Simulation summary

[r2SCAN+rVV10] Cs₃MgBr₆ in Cmc2₁: zz component of the Mg electric-field-gradient tensor in its principal axis system = 0.91 ×10²¹ V/m², Mg-site field-gradient asymmetry parameter = 0.09, abs(C_Q) for Mg = 4.38 MHz, maximum magnesium nuclear quadrupole resonance (NQR) frequency = 1.31 MHz
[r2SCAN+rVV10] RbNaBeCl₄ in P2₁/m: hole effective mass along [010] = 1.4 m0, hole effective mass m_h* at 6° to the [101] axis = 17 m0, hole effective mass m_h* at 14° to the [10−1] axis = 50 m0
[r²SCAN] Fe₁₂CoGe₃ in Pm-3m: average Fe vibrational frequency ω_av = 207 cm-1, average Co vibrational frequency ω_av = 181 cm-1, average Ge vibrational frequency ω_av = 161 cm-1
[HSE06] Rb₂SnVI₆ in Fm-3m: calculated smallest valence-to-conduction band separation at the same k-point = 3.01 eV, calculated E_g (with SOC) = 2.93 eV
[r²SCAN] ScZr₇ in Immm: formation energy per atom = 0.0 eV per atom
[r²SCAN] alpha-gallium nitride, C at the N position adjacent to interstitial Ga: (0/2+) transition level above the valence band = 1.88 eV
[r2SCAN+rVV10] LaCuTe₂ in P2/m, temp. 300 K: cubic anharmonic force as a percentage of the harmonic force at classical thermal displacements = 22, percentage contribution of four-phonon processes to the scattering of heat-carrying phonons = 9, percentage contribution of tunneling to thermal conductivity = 4
[r2SCAN+rVV10] cubic YPt₃(100) on a cubic NaI(100) substrate: minimum distance across the interface d_min = 2.81 Å